First-principles data

compound; theory; remark; Allen-Feldman thermal conductivity at 300 K [W/(m K)]; thermal diffusivity at 300 K [mm²/s]
Ge0.34Sb0.34Se0.32 glass; r²SCAN+rVV10; "a learned potential made the glass; this method failed its lab check; its conductivities tend to be low"; 0.179; 0.127
Zn0.79Ge0.21Ox glass; r²SCAN+rVV10; "a learned potential made the glass; this method failed its lab check; its conductivities tend to be low"; 0.716; 0.275
Ge0.4Te0.39As0.21 glass; r²SCAN+rVV10; "a learned potential made the glass; this method failed its lab check; its conductivities tend to be low"; 0.166; 0.122
Te0.44Sb0.39Ge0.17 glass; r²SCAN+rVV10; "a learned potential made the glass; this method failed its lab check; its conductivities tend to be low"; 0.154; 0.126
Hf0.82Zr0.1La0.08Ox glass; r²SCAN+rVV10; "a learned potential made the glass; this method failed its lab check; its conductivities tend to be low"; 0.856; 0.337
Se0.57Sb0.38S0.05 glass; r²SCAN+rVV10; "a learned potential made the glass; this method failed its lab check; its conductivities tend to be low"; 0.180; 0.135
TiSiOx glass (Ti:Si = 72:28); r²SCAN+rVV10; "a learned potential made the glass; this method failed its lab check; its conductivities tend to be low"; 1.03; 0.448
amorphous Ti49Ta31Al20 oxide; r²SCAN+rVV10; "a learned potential made the glass; this method failed its lab check; its conductivities tend to be low"; 0.925; 0.377
Zr0.6Bi0.4Ox glass; r²SCAN+rVV10; "a learned potential made the glass; this method failed its lab check; its conductivities tend to be low"; 0.717; 0.315
Sn0.64In0.17Si0.1W0.09Ox glass; r²SCAN+rVV10; "a learned potential made the glass; this method failed its lab check; its conductivities tend to be low"; 0.712; 0.300
a-C0.53H0.4Si0.07 (density 1.927 g/cm³); r²SCAN+rVV10; "a learned potential made the glass; this method failed its lab check; its conductivities tend to be low"; 0.856; 0.454
amorphous Si72Ca17Y11 oxynitride with 59% N; r²SCAN+rVV10; "a learned potential made the glass; this method failed its lab check; its conductivities tend to be low"; 0.966; 0.473
Zn0.61In0.33W0.06Ox glass; r²SCAN+rVV10; "a learned potential made the glass; this method failed its lab check; its conductivities tend to be low"; 0.743; 0.286
Se0.49Sb0.45Ge0.06 glass; r²SCAN+rVV10; "a learned potential made the glass; this method failed its lab check; its conductivities tend to be low"; 0.159; 0.121
amorphous Ge27Te38Se35; r²SCAN+rVV10; "a learned potential made the glass; this method failed its lab check; its conductivities tend to be low"; 0.127; 0.104
indium zinc oxide glass (In0.77Zn0.23O1.385); r²SCAN+rVV10; "a learned potential made the glass; this method failed its lab check; its conductivities tend to be low"; 0.798; 0.315
zirconium lanthanum hafnium oxynitride glass (Zr0.37La0.36Hf0.27O1.56N0.173); r²SCAN+rVV10; "a learned potential made the glass; this method failed its lab check; its conductivities tend to be low"; 0.776; 0.341
amorphous Ta39Ti33Zr28 oxide; r²SCAN+rVV10; "a learned potential made the glass; this method failed its lab check; its conductivities tend to be low"; 0.880; 0.357